Calculated properties

crystal  method  remark  result  experimental value
hexagonal MoTe2 (0001)/BaBiO3 (001) heterointerface  r2SCAN+rVV10 with HSE06 band edges  -  valence-band edge of the film above that of the substrate -0.693 eV; conduction-band edge of the film above that of the substrate -0.0725 eV  -
NaF (100)/Ca2SnO4 (010) heterointerface, coincidence cell 2  r2SCAN+rVV10 with HSE06 band edges  -  valence-band edge of the film above that of the substrate -2.36 eV; conduction-band edge of the film above that of the substrate 2.00 eV  -
Pnma MoO3(100) on Pm-3m Mg3NF3(100)  r2SCAN+rVV10 with HSE06 band edges  -  valence-band edge of the film above that of the substrate -1.52 eV; conduction-band edge of the film above that of the substrate -3.80 eV  -
AgGaSe2 (101)/AgAlSe2 (101) heterointerface  r2SCAN+rVV10 with HSE06 band edges  -  valence-band edge of the film above that of the substrate 0.311 eV; conduction-band edge of the film above that of the substrate -0.613 eV  -
Ga4GeO8 (20-1)/RuAs2 (010) heterointerface  r2SCAN+rVV10 with HSE06 band edges  -  valence-band edge of the film above that of the substrate -3.51 eV; conduction-band edge of the film above that of the substrate -0.26 eV  -
ZnSnP2 (101)/MgSiAs2 (101) heterointerface, coincidence cell 2  r2SCAN+rVV10  not checked against measurements  valence-band edge of the film above that of the substrate 0.22 eV; conduction-band edge of the film above that of the substrate 0.07 eV  -
P-4m2 Ga2AsP(112) [zincblende (110)] on I-42d ZnGeAs2(110), fit 2  r2SCAN+rVV10  not checked against measurements  valence-band edge of the film above that of the substrate -0.29 eV; conduction-band edge of the film above that of the substrate 0.50 eV  -
ZrGeO4 (001)/InSe (0001) (P6_3/mmc) heterointerface  r2SCAN+rVV10 with HSE06 band edges  -  valence-band edge of the film above that of the substrate -3.17 eV; conduction-band edge of the film above that of the substrate 1.53 eV  -
I-42d CuAlSe2(101) on I-42d AgAlS2(101)  HSE  not checked against measurements  valence-band edge of the film above that of the substrate 1.08 eV; conduction-band edge of the film above that of the substrate 0.20 eV  -
Na2Se (111)/Al4C3 (0001) heterointerface  r2SCAN+rVV10 with HSE06 band edges  -  valence-band edge of the film above that of the substrate -1.07 eV; conduction-band edge of the film above that of the substrate -0.264 eV  -
GaAs (111)B/Bi2Se3 (0001) heterointerface  r2SCAN+rVV10 with HSE06 band edges  -  valence-band edge of the film above that of the substrate 1.23 eV  -
CuInTe2 (110)/Te (10-10) heterointerface  r2SCAN+rVV10 with HSE06 band edges  -  valence-band edge of the film above that of the substrate 0.0564 eV; conduction-band edge of the film above that of the substrate 0.476 eV  -
InP (110)/c-BN (110) heterointerface  r2SCAN+rVV10 with HSE06 band edges  -  valence-band edge of the film above that of the substrate 1.78 eV; conduction-band edge of the film above that of the substrate -2.63 eV  -
InGaAs2 (001) [zincblende (100)]/InAs (100) heterointerface, coincidence cell 4  HSE  not checked against measurements  valence-band edge of the film above that of the substrate 0.06 eV; conduction-band edge of the film above that of the substrate 0.36 eV  -
hexagonal CdS (11-20)/CuInS2 (101) heterointerface  r2SCAN+rVV10 with HSE06 band edges  this method missed its lab check  valence-band edge of the film above that of the substrate -0.90 eV; conduction-band edge of the film above that of the substrate 0.10 eV  the interface of CdS with CuInS2: valence band offset = 0.6 eV (in size, core-level XPS)
Pmc21 AlGaN2(010) [wurtzite (10-10)] on I-42d SiO2(001)  r2SCAN+rVV10 with HSE06 band edges  -  valence-band edge of the film above that of the substrate 2.37 eV; conduction-band edge of the film above that of the substrate -1.07 eV  -